Calculated properties

[DFT-r2SCAN] Co3 N1 Pt1 in No. 221: magnetisation = 1.20 T, spin polarisation at Fermi level = -84 %
[LAK] stannite Ag2ZnSnS4 (remark: doubtful: it includes the strain energy of another functional's geometry): formation energy = -0.59 eV/atom
[r²SCAN+rVV10 with HSE06 band edges] β-Mg2Si(110)/tetragonal CuAlS2(110) interface, coincidence cell 2: valence offset (film less substrate) = 0.945 eV, conduction offset (film less substrate) = -1.65 eV
[r²SCAN+U] Br6 Ce1 Hg2 In3 in No. 12: site moments (Ce) = 1.01 μB
[DFT-HSE06] Si-I, aluminum at a substitutional site complexed with selenium at a substitutional site (remark: shallow levels aren't counted): highest stable charge = 1 e, lowest stable charge = 0 e
[r²SCAN+rVV10] amorphous Si67Nb21Zr12 oxide (remark: a learned potential made the glass): density = 2.923 g/cm³, Young's modulus = 56.841 GPa, mean coordination of the cations = 4.356, mean bond length = 1.749 Å, formation energy = -2.996 eV/atom
[r²SCAN+U] Ba1 Co1 Cu1 O5 Y1 in No. 99: volume = 12.7 Å³/atom
[r²SCAN+SOC] F2 In1 in No. 15, hole transport: Seebeck coefficient at 900 K (doping 1e+18 per cm³) = 688 μV/K, Seebeck coefficient at 900 K (doping 1e+19 per cm³) = 491 μV/K, Seebeck coefficient at 900 K (doping 1e+20 per cm³) = 294 μV/K, Seebeck coefficient at 900 K (doping 1e+21 per cm³) = 107 μV/K